Q: What does HSE06 with r²SCAN's spin-orbit shift give for PtTeS on MoSeS?
A: The theoretical band gap of MoSeS is 1.94 eV and the theoretical band gap of PtTeS is 1.23 eV.

Task: estimate the HSE06 with r²SCAN's spin-orbit shift result for a PbO/WSi2N4 van der Waals heterostructure.
Answer: theoretical band gap of WSi2N4 2.73 eV and theoretical band gap of PbO 3.56 eV

Task: estimate the HSE06 with r²SCAN's spin-orbit shift result for a SnSe/HfS3 van der Waals heterostructure (remark: unreliable, as it has next to no gap).
Answer: theoretical band gap of HfS3 1.94 eV and theoretical band gap of SnSe 1.51 eV

Task: estimate the HSE06 with r²SCAN's spin-orbit shift result for a GeI2/BiTeI van der Waals heterostructure.
Answer: theoretical band gap of BiTeI 1.17 eV and theoretical band gap of GeI2 2.66 eV

Task: estimate the HSE06 with r²SCAN's spin-orbit shift result for a GeSe/SnS van der Waals heterostructure.
Answer: theoretical band gap of SnS 2.13 eV and theoretical band gap of GeSe 1.82 eV

Task: estimate the HSE06 with r²SCAN's spin-orbit shift result for a MoTeS/PtSeTe van der Waals heterostructure (remark: unreliable, as it has next to no gap).
Answer: theoretical band gap of PtSeTe 1.13 eV and theoretical band gap of MoTeS 1.49 eV

Q: What does HSE06 with r²SCAN's spin-orbit shift give for a MoxW1−xSe2 (x = 0.5)/MoS2 van der Waals heterostructure?
A: The theoretical band gap of MoS2 is 2.07 eV and the theoretical band gap of Mo0.5W0.5Se2 is 1.76 eV.

Task: estimate the HSE06 with r²SCAN's spin-orbit shift result for a CaI2/InSe van der Waals heterostructure.
Answer: theoretical band gap of InSe 2.39 eV and theoretical band gap of CaI2 4.65 eV

Q: What does HSE06 with r²SCAN's spin-orbit shift give for a CaFI/GaS van der Waals heterostructure?
A: The theoretical band gap of GaS is 3.30 eV and the theoretical band gap of CaFI is 5.25 eV.

Q: What does HSE06 with r²SCAN's spin-orbit shift give for a PtSeS/HfSSe van der Waals heterostructure?
A: The theoretical band gap of HfSSe is 1.411 eV and the theoretical band gap of PtSeS is 2.111 eV.

Q: What does HSE06 with r²SCAN's spin-orbit shift give for a BiTeBr/HfSe2 van der Waals heterostructure?
A: The theoretical band gap of HfSe2 is 1.13 eV and the theoretical band gap of BiTeBr is 1.41 eV.

Task: estimate the HSE06 with r²SCAN's spin-orbit shift result for GaSe on MoO3 (remark: unreliable, as it has next to no gap).
Answer: theoretical band gap of MoO3 3.04 eV and theoretical band gap of GaSe 2.98 eV